Calculated properties

Calculations on La2OS2 in Pnma (at 300 K) with r2SCAN yield a frequency at 50% cumulative lattice thermal conductivity for 100 nm grains of 58 cm⁻¹ and a frequency at 90% cumulative lattice thermal conductivity for 100 nm grains of 151 cm⁻¹.

With r2SCAN, we obtain for CrON in C2/m (evaluated at temperature T = 600 K) a frequency at 50% cumulative lattice thermal conductivity for 100 nm grains of 187 cm⁻¹ and a frequency at 90% cumulative lattice thermal conductivity for 100 nm grains of 362 cm⁻¹.

Calculations on PtGeS4 in C2/m (evaluated at temperature T = 600 K) with r2SCAN+rVV10 yield a frequency at 50% cumulative lattice thermal conductivity for 100 nm grains of 81 cm⁻¹ and a frequency at 90% cumulative lattice thermal conductivity for 100 nm grains of 160 cm⁻¹.

With r2SCAN, we obtain for LaGaOS2 in Pbcm (evaluated at temperature T = 300 K) a frequency at 50% cumulative lattice thermal conductivity for 100 nm grains of 69 cm⁻¹ and a frequency at 90% cumulative lattice thermal conductivity for 100 nm grains of 366 cm⁻¹.

Calculations on hafnium selenite in R3 (evaluated at temperature T = 300 K) with r2SCAN+rVV10 yield a frequency at 50% cumulative lattice thermal conductivity for 100 nm grains of 53 cm⁻¹ and a frequency at 90% cumulative lattice thermal conductivity for 100 nm grains of 308 cm⁻¹.

With r2SCAN+U, we obtain for La3FeO6 in Cmc21 (evaluated at temperature T = 600 K) a frequency at 50% cumulative lattice thermal conductivity for 100 nm grains of 52 cm⁻¹ and a frequency at 90% cumulative lattice thermal conductivity for 100 nm grains of 192 cm⁻¹.

Calculations on Li4Al3Ge3O12I in P-43n (at 600 K) with r2SCAN yield a frequency at 50% cumulative lattice thermal conductivity for 100 nm grains of 72 cm⁻¹ and a frequency at 90% cumulative lattice thermal conductivity for 100 nm grains of 162 cm⁻¹.

Calculations on YBiO4 in P2/c (evaluated at temperature T = 300 K) with r2SCAN yield a frequency at 50% cumulative lattice thermal conductivity for 100 nm grains of 84 cm⁻¹ and a frequency at 90% cumulative lattice thermal conductivity for 100 nm grains of 354 cm⁻¹.

Calculations on Ca2MnGaS5 in Cmc21 (evaluated at temperature T = 300 K) with r2SCAN yield a frequency at 50% cumulative lattice thermal conductivity for 100 nm grains of 77 cm⁻¹ and a frequency at 90% cumulative lattice thermal conductivity for 100 nm grains of 177 cm⁻¹.

With r2SCAN, we obtain for trigonal V6C5 (evaluated at temperature T = 600 K) a frequency at 50% cumulative lattice thermal conductivity for 100 nm grains of 156 cm⁻¹ and a frequency at 90% cumulative lattice thermal conductivity for 100 nm grains of 209 cm⁻¹.

Calculations on AlF3 in Im-3 (at 300 K) with r2SCAN yield a frequency at 50% cumulative lattice thermal conductivity for 100 nm grains of 197 cm⁻¹ and a frequency at 90% cumulative lattice thermal conductivity for 100 nm grains of 450 cm⁻¹.

Calculations on CrNbF6 in P-1 (evaluated at temperature T = 300 K) with r2SCAN+U yield a frequency at 50% cumulative lattice thermal conductivity for 100 nm grains of 59 cm⁻¹ and a frequency at 90% cumulative lattice thermal conductivity for 100 nm grains of 340 cm⁻¹.

With r2SCAN, we obtain for B11 TiAu (evaluated at temperature T = 300 K) a frequency at 50% cumulative lattice thermal conductivity for 100 nm grains of 65 cm⁻¹ and a frequency at 90% cumulative lattice thermal conductivity for 100 nm grains of 217 cm⁻¹.

With r2SCAN, we obtain for YAuSnS3 in Pnma (evaluated at temperature T = 600 K) a frequency at 50% cumulative lattice thermal conductivity for 100 nm grains of 32 cm⁻¹ and a frequency at 90% cumulative lattice thermal conductivity for 100 nm grains of 141 cm⁻¹.

Calculations on InSbS in Cm (evaluated at temperature T = 300 K) with r2SCAN+rVV10 yield a frequency at 50% cumulative lattice thermal conductivity for 100 nm grains of 45 cm⁻¹ and a frequency at 90% cumulative lattice thermal conductivity for 100 nm grains of 85 cm⁻¹.

With r2SCAN, we obtain for ZrAsO4 in Cm (evaluated at temperature T = 600 K) a frequency at 50% cumulative lattice thermal conductivity for 100 nm grains of 69 cm⁻¹ and a frequency at 90% cumulative lattice thermal conductivity for 100 nm grains of 304 cm⁻¹.